{"formula": "ZrSnO4", "sg": "Cmmm", "xc": "hybrid DFT (HSE06)", "unit cell volume (12 atoms) [Å³]": 149.1}
{"formula": "Y2Ni8InSnAl4", "sg": "C2/m", "xc": "PET-OMat-S (machine-learned potential)", "cell volume V [Å³]": 503.8, "number of atoms in the cell": 32}
{"formula": "InAl3N2P2", "sg": "P3m1", "xc": "MS2", "volume of the conventional unit cell (8 atoms) [Å³]": 128.2, "volume per atom [Å³]": 16.03}
{"formula": "Cd2SeTe", "sg": "R3m", "xc": "DFT (PBEsol)", "volume of the conventional unit cell (hexagonal axes) [Å³]": 370.4, "number of atoms in the cell": 12}
{"formula": "tungstia (WO3)", "sg": "P2_1/m", "xc": "r2SCAN+D4", "volume of the conventional unit cell (Z = 2) [Å³]": 99.84}
{"formula": "Mg2SiGeSe6", "sg": "R3", "xc": "DFT (r2SCAN)", "unit-cell volume (hexagonal axes) [Å³]": 656.8, "number of formula units Z": 3}
{"formula": "TiGe", "sg": "Fm-3m", "xc": "DFT (r2SCAN)", "conventional cell volume [Å³]": 138.7, "number of formula units Z": 4}
{"formula": "AuCoO2", "sg": "P6_3/mmc", "xc": "DFT (PBEsol)", "unit cell volume (8 atoms) [Å³]": 86.22, "volume per atom [Å³]": 10.78}
{"formula": "thorium(IV) selenite (Th(SeO3)2)", "sg": "P2_1/c", "xc": "DFT (r2SCAN)", "cell volume [Å³]": 559.4, "number of formula units Z": 4}
{"formula": "Mg2Fe3In", "sg": "R-3m", "xc": "DFT (PBEsol)", "cell volume (hexagonal axes) [Å³]": 279.8, "number of atoms in the cell": 18}
{"formula": "CsAgZnI4", "sg": "P2_1/m", "xc": "r2SCAN+rVV10", "unit cell volume (Z = 2) [Å³]": 546.3, "volume per atom [Å³]": 39.02}
{"formula": "AgIn4AuSn4", "sg": "C2", "xc": "DFT (PBEsol)", "volume of the conventional unit cell (Z = 2) [Å³]": 490.6, "volume per atom [Å³]": 24.53}
{"formula": "Ge2Se3", "sg": "R-3m", "xc": "r2SCAN+rVV10", "unit cell volume (hexagonal axes, Z = 3) [Å³]": 331.9}
{"formula": "beta-Zr2N2S", "xc": "hybrid DFT (HSE06)", "unit cell volume (Z = 2) [Å³]": 144.0, "volume per atom [Å³]": 14.40}
{"formula": "Rb2K3Cu7P4", "sg": "P-3m1", "xc": "DFT (r2SCAN)", "unit cell volume [Å³]": 390.9, "number of formula units Z": 1, "volume per atom [Å³]": 24.43}
{"formula": "TbVO3", "sg": "Pnma", "xc": "DFT (r2SCAN)", "conventional cell volume (20 atoms) [Å³]": 225.8, "volume per atom [Å³]": 11.29}
{"formula": "MgNi2H3", "sg": "Cmce", "xc": "DFT (r2SCAN)", "cell volume (Z = 4) [Å³]": 181.1}
{"formula": "SrPdZnSi2", "sg": "I-4m2", "xc": "DFT (PBE)", "unit cell volume [Å³]": 187.6, "number of atoms in the cell": 10}
{"formula": "La6AsP3Se2", "sg": "C2", "xc": "DFT (PBEsol)", "unit cell volume (24 atoms) [Å³]": 652.4}
{"formula": "BeZnI3Br", "sg": "P1", "xc": "HSE06+D3", "unit cell volume (Z = 1) [Å³]": 224.3}
{"formula": "BSi2P", "sg": "I-42d", "xc": "mBEEF", "unit cell volume (Z = 4) [Å³]": 240.3}
{"formula": "Fe2Co2Ni", "sg": "R3m", "xc": "MEAM (force field)", "conventional cell volume (hexagonal axes, Z = 3) [Å³]": 170.1}
{"formula": "LuSBr", "sg": "Pbcn", "xc": "r2SCAN+D4", "unit-cell volume [Å³]": 1156, "number of formula units Z": 12, "volume per atom [Å³]": 32.12}
{"formula": "Hf4CrC2N3", "sg": "I4mm", "xc": "HSEsol", "remark": "not the ground state; doubtful", "conventional cell volume [Å³]": 225.6, "number of atoms in the cell": 20, "volume per atom [Å³]": 11.28}
{"formula": "PaRh3B", "sg": "Pm-3m", "xc": "DFT (r2SCAN)", "unit cell volume [Å³]": 74.80, "number of atoms in the cell": 5}
{"formula": "CuAg3", "sg": "Pm-3m", "xc": "EAM (force field)", "volume of the conventional unit cell [Å³]": 64.10, "number of formula units Z": 1}
{"formula": "potassium metaarsenite (KAsO2)", "sg": "R-3m", "xc": "SevenNet-0 (machine-learned potential)", "volume of the unit cell (hexagonal axes, Z = 3) [Å³]": 173.1}
{"formula": "In4GaAl3P8", "sg": "I-4m2", "xc": "DFT (PBEsol)", "unit cell volume (32 atoms) [Å³]": 727.0}
{"formula": "β-NaFeO2-type lithium indium disulfide", "xc": "rVV10", "unit-cell volume (Z = 4) [Å³]": 369.3}
{"formula": "InGaN2", "sg": "P-6m2", "xc": "GFN1-xTB (tight binding)", "cell volume V (4 atoms) [Å³]": 58.46}
{"formula": "SrMg2P2", "sg": "P-3m1", "xc": "LAK", "volume of the unit cell [Å³]": 116.5, "number of atoms in the cell": 5}
{"formula": "Ga2GeBi", "sg": "I-42d", "xc": "DFT (r2SCAN)", "unit-cell volume [Å³]": 434.1, "number of atoms in the cell": 16, "volume per atom [Å³]": 27.13}